Computed values

| Crystal | Space group | Functional | Result |
|---|---|---|---|
| Co5Ga | C2/m | DFT (r2SCAN) | Co 3d projected DOS at the Fermi level (states/eV per Co atom) 0.76; Ga 4s projected DOS at the Fermi level (states/eV per Ga atom) 0.044; Ga 4p projected DOS at the Fermi level (states/eV per Ga atom) 0.25 |
| Sr2Ag2Ga | C2/m | DFT (r2SCAN) | Sr 4d projected DOS at the Fermi level (states/eV per Sr atom) 0.66; Ag 4d projected DOS at the Fermi level (states/eV per Ag atom) 0.049; Ga 4s projected DOS at the Fermi level (states/eV per Ga atom) 0.038; Ga 4p projected DOS at the Fermi level (states/eV per Ga atom) 1.05 |